Calculated properties

crystal	space group	case	functional	remark	result
monoclinic SmKP2S7	P21/c, #14	-	DFT (r2SCAN)	-	formation energy -1.07 eV atom⁻¹
monoclinic TiPb3O5	P21, #4	-	G0W0 from r²SCAN (with r²SCAN's spin-orbit coupling added)	-	computed minimum direct band gap (G0W0+SOC) 4.00 eV; computed G0W0+SOC direct–fundamental gap difference 0.24 eV
triclinic C18H24K2O8S2	P-1, #2	-	r²SCAN+rVV10	-	elastic constant C11 23.4 GPa; elastic constant C12 9.6 GPa; elastic constant C13 8.7 GPa; elastic constant C22 34.4 GPa; elastic constant C23 18.2 GPa; elastic constant C33 40.6 GPa
orthorhombic ordered In0.75Ga0.25	Imm2, #44	-	DFT (r2SCAN)	-	bulk resistivity times mean free path along the axis where the product is largest 9.09 ×10⁻¹⁶ Ω m²
CaAuInAl	Amm2	-	DFT (r2SCAN)	-	elastic constant C11 110 GPa; elastic constant C12 64.1 GPa; elastic constant C13 32.0 GPa; elastic constant C22 131 GPa; elastic constant C23 46.8 GPa; elastic constant C33 114 GPa
Ta8Rh	R-3	(3-1-21) surface	DFT (r2SCAN)	-	work function φ 3.79 eV
Pd8SnAs2	P-1	-	DFT (r2SCAN)	-	ωp 3.64 eV; vF,rms 4.79 ×10⁵ m/s; ρ·λ 19.1 ×10⁻¹⁶ Ω m²; min. plasma freq. 3.03 eV; maximum plasma frequency 4.06 eV; ρλ product along the best axis 16.6 ×10⁻¹⁶ Ω m²
Ba4SeTe3	Cmmm	neutral Ba vacancy (next to 2 Se and 4 Te), 32-atom cell	DD-r²SCANH	-	maximum atom-resolved spin moment 0.581 μ_B
monoclinic ordered K0.5Na0.5InBr2	P2/m, #10	-	DFT (PBEsol)	-	mean atomic volume 32.8 Å³/atom
orthorhombic Eu3Ge5	Cmcm, #63	-	DFT (r2SCAN)	-	elastic constant C44 34.6 GPa; elastic constant C55 36.9 GPa; elastic constant C66 37.9 GPa
orthorhombic ordered In0.5Ga0.5P	Pmc21, #26	temperature: 300	Boltzmann equation in r²SCAN+rVV10	-	average κ_lat (r2SCAN+vdW, 300 K) 51.6 W m-1 K-1; lowest principal lattice thermal conductivity at 300 K from the phonon Boltzmann equation with r2SCAN force constants 47.27 W m-1 K-1; max/min LTC anisotropy at 300 K (DFT-r2SCAN + BTE) 1.22; mean ratio of phonon line width to phonon frequency at 300 K (DFT-BTE, r2SCAN) 0.23 %; coherence fraction κC/(κP + κC) at 300 K from r2SCAN BTE calculations 0.08 %
cubic AlPtFeTi	F-43m, #216	-	DFT (r2SCAN)	-	n(Al 3p) per atom summed over filled states 2.6; occupied Al 3p band centre relative to EF -3.76 eV
triclinic C18H12CrN3O2	P-1, #2	-	r²SCAN+rVV10	-	Vzz(Cr) 3.97 ×10²¹ V/m²; EFG asymmetry parameter η at the Cr site 0.69; magnitude of e²qQ/h at the Cr site 14.4 MHz; highest Cr NQR frequency 7.76 MHz
rhombohedral ordered In0.25Ga0.25Al0.5N	R-3m, #166	+1% biaxial strain in the (0001) plane	DFT (r2SCAN)	-	relative change in the (0001) interplanar spacing -0.298 %
orthorhombic Cr2P	Pnma, #62	-	DFT (r2SCAN)	-	Vzz(P) -3.03 ×10²¹ V/m²; EFG asymmetry parameter η at the P site 0.48
BaSn2Sb2	I4/mmm	-	r²SCAN+rVV10	-	Ba 5d projected DOS at the Fermi level (states/eV per Ba atom) 0.35; Sn 5s projected DOS at the Fermi level (states/eV per Sn atom) 0.22; Sn 5p projected DOS at the Fermi level (states/eV per Sn atom) 0.21; Sb 5s projected DOS at the Fermi level (states/eV per Sb atom) 0.045; Sb 5p projected DOS at the Fermi level (states/eV per Sb atom) 0.54
Hf5AlC2	P-6m2	-	DFT (r2SCAN)	-	D(E) averaged from about 0.2 eV below to about 0.2 eV above EF 0.355 states/eV per atom
KLiBe2As2	P-3m1	-	PET-OMAD-S+D3(BJ) (machine-learned potential)	doubtful: it relaxed to a cell whose proportions differ from the given one's by over 8%; without LO-TO splitting	highest-frequency Γ mode without LO–TO splitting 551 cm⁻¹
orthorhombic Al6Pd5La3	Pmmn, #59	-	DFT (r2SCAN)	-	ωp 2.76 eV; vF,rms 3.47 ×10⁵ m/s; ρ·λ 24.4 ×10⁻¹⁶ Ω m²; min. plasma freq. 1.51 eV; maximum plasma frequency 4.00 eV; ρλ product along the best axis 12.7 ×10⁻¹⁶ Ω m²
tetragonal In5AgTi4(0 0 1) surface	P4/mmm, #123	Ag termination above In and, on the other side, In termination above Ti, In and Ti	DFT (r2SCAN)	-	average surface formation energy 0.94 J/m^2; azimuthally averaged mean surface stress (tensile > 0) 0.4 N/m
RbZn4(BO3)3	P2/c	-	DFT (r2SCAN)	-	elastic constant C11 79.1 GPa; elastic constant C12 44.4 GPa; elastic constant C13 59.6 GPa; elastic constant C22 159 GPa; elastic constant C23 50.6 GPa; elastic constant C33 91.4 GPa
orthorhombic LiSb3O4Cl2	Amm2, #38	-	PBE0	-	computed electronic band gap 3.64 eV
SnF4(001) on CdBr2(0001) [4H polytype]	-	-	r²SCAN+rVV10	-	separation work 0.125 J/m^2; d_min (film–substrate) 3.00 Å; interface dipole Δ -0.0178 eV
monoclinic GaCsSe2	C2/c, #15	-	hybrid DFT (HSE06)	-	mean atomic volume 36.0 Å³/atom